{"compound": "nickel silver selenide Ni4AgSe8", "space_group": "F-43m", "system": "uniaxial [111] strain of +0.8%", "method": "PBEsol+DMFT", "linear specific heat coefficient γ [mJ/(mol K²)]": 24.65}
{"compound": "Ti4Ru5In", "space_group": "P4/mmm", "method": "DFT-r2SCAN", "energy above the hull (EAH) [meV atom⁻¹]": 0.0, "cohesive energy [eV atom⁻¹]": 5.97, "N(E_F) [per eV per atom]": 0.23, "bare Sommerfeld coefficient [mJ/(mol K²)]": 5.4, "mass per unit volume [g/cc]": 9.09}
{"compound": "scandium molybdenum phosphide ScMo13P9", "space_group": "P-6m2", "method": "DFT-r2SCAN", "energy above the hull (EAH) [meV atom⁻¹]": 20, "cohesive energy [eV atom⁻¹]": 5.30, "N(E_F) [per eV per atom]": 0.45, "bare Sommerfeld coefficient [mJ/(mol K²)]": 24.4, "mass per unit volume [g/cc]": 7.84}
{"compound": "calcium nickel boride CaNi3B2", "space_group": "P6/mmm", "method": "DFT-r2SCAN", "energy above the hull (EAH) [meV atom⁻¹]": 30, "cohesive energy [eV atom⁻¹]": 5.09, "N(E_F) [per eV per atom]": 0.42, "bare Sommerfeld coefficient [mJ/(mol K²)]": 5.94, "mass per unit volume [g/cc]": 6.03}
{"compound": "Ge3C", "space_group": "R3m", "method": "PET-OMAD-S (machine-learned potential)", "third-law entropy at 298.15 K [J/(mol K)]": 98.76}
{"compound": "CaMg5N2Bi2", "space_group": "I4/mmm", "method": "DFT-r2SCAN", "directionally averaged linear coefficient of thermal expansion (CTE) at 300 K [ppm/°C]": 14.14, "macroscopic Grüneisen parameter at 300 K": 1.600, "heat capacity at 300 K under constant pressure [J/(mol K)]": 225.3, "third-law entropy at 298.15 K [J/(mol K)]": 275.0}
{"compound": "Sc6SnAs2Te3", "space_group": "C2/m", "method": "DFT-r2SCAN", "energy above the hull (EAH) [meV atom⁻¹]": 45, "cohesive energy [eV atom⁻¹]": 4.67, "N(E_F) [per eV per atom]": 0.44, "bare Sommerfeld coefficient [mJ/(mol K²)]": 12.4, "mass per unit volume [g/cc]": 5.34, "formation enthalpy with spin-orbit coupling [eV atom⁻¹]": -1.332}
{"compound": "Mn5Fe5C4", "space_group": "P1", "method": "DFT-r2SCAN", "energy above the hull (EAH) [meV atom⁻¹]": 122, "cohesive energy [eV atom⁻¹]": 4.91, "N(E_F) [per eV per atom]": 0.43, "bare Sommerfeld coefficient [mJ/(mol K²)]": 14.1, "mass per unit volume [g/cc]": 7.30}
{"compound": "V-W-Cr compound V3W2Cr4", "space_group": "P-3m1", "method": "DFT-r2SCAN", "energy above the hull (EAH) [meV atom⁻¹]": 80, "cohesive energy [eV atom⁻¹]": 4.84, "N(E_F) [per eV per atom]": 0.49, "bare Sommerfeld coefficient [mJ/(mol K²)]": 10.35, "mass per unit volume [g/cc]": 10.38, "formation enthalpy with spin-orbit coupling [eV atom⁻¹]": 0.046}
{"compound": "CuAgGa4", "space_group": "P4/mmm", "method": "DFT-r2SCAN", "energy above the hull (EAH) [meV atom⁻¹]": 35, "cohesive energy [eV atom⁻¹]": 3.04, "N(E_F) [per eV per atom]": 0.27, "bare Sommerfeld coefficient [mJ/(mol K²)]": 3.90, "mass per unit volume [g/cc]": 7.13}
{"compound": "Y-Ag-Zn compound Y2Ag5Zn12", "space_group": "R-3m", "method": "DFT-r2SCAN", "energy above the hull (EAH) [meV atom⁻¹]": 32, "cohesive energy [eV atom⁻¹]": 2.33, "N(E_F) [per eV per atom]": 0.35, "bare Sommerfeld coefficient [mJ/(mol K²)]": 15.6, "mass per unit volume [g/cc]": 7.88}
{"compound": "Au2Cd", "space_group": "Immm", "method": "PET-OMAD-S (machine-learned potential)", "softest optical mode frequency at q = 0 (negative if unstable) [cm^-1]": 69.21, "directionally averaged linear coefficient of thermal expansion (CTE) at 300 K [ppm/°C]": 13.69, "macroscopic Grüneisen parameter at 300 K": 2.188, "heat capacity at 300 K under constant pressure [J/(mol K)]": 75.57, "third-law entropy at 298.15 K [J/(mol K)]": 148.05}